[rMS-RPBEl] YRu2GeSi in I4mm: unit cell volume (10 atoms) = 171.1 Å³
[PBE] YFeNi3B in P6/mmm: conventional cell volume (Z = 2) = 151.4 Å³, volume per atom = 12.62 Å³
[r2SCAN] HfNi4As2 in P4_2/mnm: conventional cell volume = 182.3 Å³, number of atoms in the cell = 14, volume per atom = 13.02 Å³
[PBEsol] Ti3TlN in Pm-3m: unit cell volume = 71.88 Å³, number of atoms in the cell = 5
[optB86b-vdW] Ga2Al2PNSb2 in P2: cell volume (8 atoms) = 171.9 Å³
[revPBE] VAu2 in Cmcm: volume of the unit cell (12 atoms) = 206.0 Å³, volume per atom = 17.17 Å³
[r2SCAN] In8Mo(PF6)7F6 in P-1: unit cell volume (Z = 1) = 976.0 Å³, volume per atom = 15.25 Å³
[r2SCAN] InBiS2 in C2/m: unit cell volume (Z = 4) = 417.1 Å³
[PET-OMat-S (machine-learned potential)] Mg4TeO7 in F-43m: unit cell volume = 653.0 Å³, number of formula units Z = 4
[LDA] IrCuAl2 in P4/mmm: volume of the conventional unit cell (4 atoms) = 51.33 Å³
[PBEsol] zinc-blende copper iodide: unit-cell volume (8 atoms) = 209.9 Å³, volume per atom = 26.24 Å³
[r2SCAN+D3(BJ)] Mg3Zn2 in Immm: unit-cell volume = 185.8 Å³, number of formula units Z = 2
[PBEsol] Mg2CdZnSe4 in I-42m: volume of the unit cell = 409.5 Å³, number of formula units Z = 2, volume per atom = 25.59 Å³
[LDA] CoPdPt2Ni4Ge2Si2 in I4mm: unit-cell volume = 295.7 Å³, number of atoms in the cell = 24
[PBE] ZrSi2N4 in Pm: unit cell volume (14 atoms) = 174.1 Å³
[LDA] LiAsSe2 in Cm: unit cell volume = 159.0 Å³, number of formula units Z = 2, volume per atom = 19.87 Å³
[r2SCAN] Zn3V2O8 in Cmce: cell volume = 575.6 Å³, number of atoms in the cell = 52, volume per atom = 11.07 Å³
[r2SCAN+rVV10] HgBO2 in C2: unit cell volume (Z = 4) = 264.8 Å³
[r2SCAN] YInAlN3 in P3m1: unit cell volume (Z = 1) = 71.11 Å³
[HSE06] MgCd2STe2 in P3m1: unit-cell volume (6 atoms) = 186.1 Å³
[PBEsol] SrAu5 in P6/mmm (remark: doubtful: the k-mesh, or the interpolation on it, may be too coarse): unit cell volume (6 atoms) = 123.7 Å³
[HSE06] MgZrCo2 in Fm-3m: cell volume V (16 atoms) = 227.4 Å³
[r2SCAN] In2Al3P5 in I-4m2: unit cell volume (20 atoms) = 449.4 Å³
[HSE06] CaRh3Ga2 in P6/mmm: unit cell volume (Z = 1) = 102.7 Å³
[LDA] ZrSnS2Se2 in P3m1: unit cell volume (6 atoms) = 136.3 Å³
[r2SCAN] Ba2InGa3 in Fmmm: volume of the conventional unit cell (48 atoms) = 1477 Å³
[r2SCAN] Mn2Fe2AsSe2 in P4/nmm: conventional cell volume = 491.1 Å³, number of formula units Z = 4, volume per atom = 17.54 Å³
[r2SCAN] Al4B3P7 in Imm2: unit cell volume (28 atoms) = 458.6 Å³
[r2SCAN] Na2LiVH6 in Fm-3m: cell volume (40 atoms) = 411.3 Å³
[r2SCAN] NaMgAlB14C6N8 in P3: volume of the unit cell (Z = 1) = 292.0 Å³
[PET-OMat-S (machine-learned potential)] Na3Sr3P2Sb in P-62m: unit cell volume (Z = 1) = 249.2 Å³
[r2SCAN] HfSnO3 in Pbam: unit cell volume (Z = 8) = 563.2 Å³